1. ordered NiSn₁.₂₅Ge₀.₇₅ (P-43m), +0.8% axial strain in the [001] direction: PBEsol+DMFT electronic specific-heat coefficient γ 2.253 mJ/(mol K²)
2. NiCu (P63/mmc), (10-10) surface, 8.6 Å film: PBEsol+DMFT electronic specific-heat coefficient γ 13.552 mJ/(mol K²)
3. (110) RuPtP surface (F-43m), d_slab = 3.9 Å: PBEsol+DMFT electronic specific-heat coefficient γ 15.372 mJ/(mol K²)
4. NbSe₃S₈ (C2): PBEsol+DMFT electronic specific-heat coefficient γ 11.93 mJ/(mol K²)
5. NbCo₃Ni₂ (P4/mmm): PBEsol+DMFT electronic specific-heat coefficient γ 85.68 mJ/(mol K²)
6. TaCoSi (Pnma): PBEsol+DMFT electronic specific-heat coefficient γ 1.923 mJ/(mol K²)
7. LaCo₂SiGe (I4mm): PBEsol+DMFT electronic specific-heat coefficient γ 10.260 mJ/(mol K²)
8. Ti₃NiS₆ (R-3), -3% axial strain in the [1-100] direction: PBEsol+DMFT electronic specific-heat coefficient γ 11.82 mJ/(mol K²); vs measured: unstrained Ni0.3333TiS2 (alloy): Sommerfeld coefficient = 10 mJ/(mol K²)
9. Fe₂RuZn₃ (P4/mmm), using the Fe₂RuAl₃ cell parameters: PBEsol+DMFT electronic specific-heat coefficient γ 123.12 mJ/(mol K²)
10. (100) Co₃Pt₄Ni₂ surface (C2/m), d_slab = 7.8 Å: PBEsol+DMFT electronic specific-heat coefficient γ 226.98 mJ/(mol K²)
11. Ta2NbC3 (P-3m1), (10-10) surface, 5.4 Å film: PBEsol+DMFT electronic specific-heat coefficient γ 7.302 mJ/(mol K²)
12. Rh2PdZn3 (P4/mmm), at 12 GPa: PBEsol+DMFT electronic specific-heat coefficient γ 5.514 mJ/(mol K²)
13. ScNiAl (P6₃/mmc): PBEsol+DMFT electronic specific-heat coefficient γ 4.386 mJ/(mol K²)
14. ZrNbC₂ (P-6m2), under an applied pressure of 5 GPa: PBEsol+DMFT electronic specific-heat coefficient γ 5.108 mJ/(mol K²)
15. Lu₂IrCo (P4/mmm), under an applied pressure of 5 GPa: PBEsol+DMFT electronic specific-heat coefficient γ 9.636 mJ/(mol K²)
16. SrNb₂Pt₂ (I4/mmm): PBEsol+DMFT electronic specific-heat coefficient γ 13.340 mJ/(mol K²)
17. YV₂Sn₂ (I4/mmm): PBEsol+DMFT electronic specific-heat coefficient γ 9.140 mJ/(mol K²)
18. TaMoN (P4/nmm): PBEsol+DMFT electronic specific-heat coefficient γ 1.779 mJ/(mol K²)
19. MoCuAl₂ (P4/mmm): PBEsol+DMFT electronic specific-heat coefficient γ 8.604 mJ/(mol K²)
20. (110) IrCo₂Ga surface (F-43m), d_slab = 4.1 Å: PBEsol+DMFT electronic specific-heat coefficient γ 83.64 mJ/(mol K²)
21. ordered TaW₀.₈Mo₀.₂ (P4/mmm): PBEsol+DMFT electronic specific-heat coefficient γ 3.694 mJ/(mol K²)
22. Pd₂Ag₃ (R-3m): PBEsol+DMFT electronic specific-heat coefficient γ 3.095 mJ/(mol K²)
23. NbMoSe₄ (R3m), superlattice with a 1 + 1 repeat: PBEsol+DMFT electronic specific-heat coefficient γ 7.626 mJ/(mol K²)
24. Hf2MoIn (P4/mmm): PBEsol+DMFT electronic specific-heat coefficient γ 5.596 mJ/(mol K²)